First-principles data

* KCaVO₄ (space group Cmcm, No. 63): DFT-r2SCAN me* along a 1.4 m_e, electron mass parallel to the b-axis 1.7 m_e, electron effective mass along the c axis 4.7 m_e
* Ru on 6H-SiC(0001): DFT-r2SCAN interface energy per unit area 1.45 J m-2
* MgAlGaSnAs₄ (space group I4̄, No. 82), 4 GPa: N12 lowest ω_opt(Γ) (< 0 if imaginary) 59.25 cm^-1
* HgBH₃Te (space group P3₁, No. 144): DFT-HSE06 theoretical minimum vertical gap between the valence and conduction bands 3.38 eV
* Cs₄Au₂BiP (space group Amm2, No. 38): r2SCAN+rVV10 volume per atom 38.2 A^3/atom
* Pd₂Pt₄Cu (space group C2/m, No. 12): DFT-r2SCAN C46 6.2 GPa
* Rb₂LiPO₄ (space group Cmc2₁, No. 36): DFT-r2SCAN C11 100 GPa, C12 22.0 GPa, C13 14.3 GPa, C22 59.2 GPa, C23 26.9 GPa, C33 73.9 GPa
* glassy C:H (22 at.% H, 2.332 g/cc): r2SCAN+rVV10 (remark: a learned potential made the glass; this method failed its lab check; its conductivities tend to be low) κ at room temperature in the Allen-Feldman model 1.55 W/m·K, coefficient of thermal diffusivity at room temperature 0.832 mm²/s
* ordered W₀.₂₅Mo₀.₇₅ (space group Immm, No. 71), keeping the TiMo₃ lattice: DFT-HSE06 lowest ω_opt(Γ) (< 0 if imaginary) 134.4 cm^-1
* Zn₂Al₃CrO₈ (space group R3̄m, No. 166), evaluated at temperature T = 600 K: r2SCAN+U κL ∥ a (within one 100 nm grain) 8.7 W/m·K, single-grain lattice thermal conductivity κl (b axis, 100 nm grain) 8.7 W/m·K, κL ∥ c (within one 100 nm grain) 9.0 W/m·K
* Sr₂ZnSbP (space group Cmc2₁, No. 36): r2SCAN and r2SCAN+rVV10 highest polar LO phonon frequency 332 cm^-1
* Fe₅Si₇ (space group I4mm, No. 107), biaxial ε∥ = -3%, (001) plane: DFT-r2SCAN electronic DOS in a window of about ±0.4 eV centered on the Fermi energy 0.466 states/eV per atom, spin polarisation of the electronic states near the Fermi level -60.13 %, largest single-site spin moment (m_max) 1.415 Bohr magnetons
* C₆H₆CaCl₂N₂O (space group Pc, No. 7): r2SCAN+rVV10 and r2SCAN (remark: signs depend on the cell's orientation) piezoelectric stress constant (e31) 0.02 C/m2, piezoelectric stress constant (e32) 0.11 C/m2, piezoelectric stress constant (e33) 0.05 C/m2, piezoelectric stress constant (e35) -0.02 C/m2
* Sr₃CaMn₃TiO₁₂ (space group Pma2, No. 28), (100) surface plane: DFT-r2SCAN (remark: may be polar) E_surf 1.29 J m-2
* BiNiSc₂O₆ (space group R3, No. 146): r2SCAN+U bulk/shear modulus ratio 2.44, longitudinal elastic wave velocity (vl) 6.31 km/s, shear sound velocity 3.25 km/s, mean sound velocity vm 3.64 km/s, ΘD 471 K, κL,min 1.3 W/m·K
* Ca5Sb2Te2 (space group Cmce): r2SCAN+rVV10 closest Ca–Sb contact distance 3.06 angstrom, closest Ca–Te contact distance 3.15 angstrom
* Ta₃CP (space group Cmcm, No. 63): DFT-r2SCAN density of states at the Fermi level with spin-orbit coupling 0.48 per eV per atom, cohesive energy including spin-orbit coupling 7.47 eV/atom
* ScPtGe (space group Pnma, No. 62): DFT-r2SCAN temperature coefficient of resistivity at room temperature 0.36 % per K, 77 K resistivity 5.7 μΩ cm, lowest 8 nm nanowire resistivity among the three axes at room temperature 34 μΩ cm, current-weighted MFP at room temperature 6.4 nm, τ_Drude (300 K) 9.4 fs, carrier thermal conductivity at room temperature according to the Wiedemann–Franz law 23 W/m·K
* MoPtSe₃Te (space group Cm, No. 8), 1.5 GPa: TM theoretical band gap 0.00 eV
* Ca₂ReN₃ (space group C2/c, No. 15): DFT-r2SCAN density of states at the Fermi level 0.098 per eV per atom
* BaMnPF (space group P4/nmm, No. 129): DFT-r2SCAN modulus of rigidity 35.1 GPa, E 87.6 GPa, Poisson coefficient 0.25, ρ 4.87 g/cm^3, modulus of hydrostatic compression 57.3 GPa, universal anisotropy 0.24
* ZnAl₄O₇ (space group C2/c, No. 15): DFT-r2SCAN average QTAIM charge of Zn 1.37 e, average QTAIM charge of Al 2.57 e, average QTAIM charge of O -1.67 e
* BaGe₂As₂ (space group P4₂mc, No. 105): r2SCAN+rVV10 density-of-states mass of conduction electrons 0.81 m_e, effective density of states in the conduction band at room temperature 1.8e+19 cm^-3, energy offset of the second conduction band from the first 0.44 eV, hole mass 0.30 m_e, hole DOS effective mass 0.29 m_e, effective density of states at the valence band edge at room temperature 3.8e+18 cm^-3
* wurtzite zinc oxide (space group P6₃mc, No. 186), Li_Zn–S_O complex: PBE0 (remark: Li_Zn–S_O(+3) has rearranged away from the named sites; Li_Zn–S_O(+3) may not be converged) (+3/+1) level relative to the valence band maximum 0.95 eV